Task: estimate the DFT-r2SCAN result for BaRhAs in P6_3/mmc, no. 194.
Answer: energy of formation -0.89 eV per atom